Computed values

At the DFT (r2SCAN) level, TaIrGa (space group P-62m) shows a resistivity at 300 K (a) of 92 μΩ cm and a resistivity at 300 K (c) of 42 μΩ cm.
According to DFT (r2SCAN), Th2Pd (space group I4/mcm) has a resistivity at 300 K (a) of 51 μΩ cm and a resistivity at 300 K (c) of 50 μΩ cm.
At the DFT-PBEsol level, MnSn2 (space group I4/mcm) shows a resistivity at 300 K (a) of 48 μΩ cm and a resistivity at 300 K (c) of 92 μΩ cm.
According to DFT (r2SCAN), CaBe2Ge2 (space group P4/nmm) has a resistivity at 300 K (a) of 8.4 μΩ cm and a resistivity at 300 K (c) of 76 μΩ cm.
According to DFT (r2SCAN), Cu2AlS3 (space group Imm2) has a resistivity at 300 K (a) of 25 μΩ cm, a resistivity at 300 K (b) of 58 μΩ cm and a resistivity at 300 K (c) of 49 μΩ cm.
At the DFT (r2SCAN) level, SrPt2Si (space group P6_222) shows a resistivity at 300 K (a) of 61 μΩ cm and a resistivity at 300 K (c) of 66 μΩ cm.
According to DFT-PBEsol, ScMn2Al5 (space group I4/mmm) has a resistivity at 300 K (a) of 16 μΩ cm and a resistivity at 300 K (c) of 100 μΩ cm.
At the DFT-PBEsol level, MnAu (space group P4/mmm) shows a resistivity at 300 K (a) of 19 μΩ cm and a resistivity at 300 K (c) of 27 μΩ cm.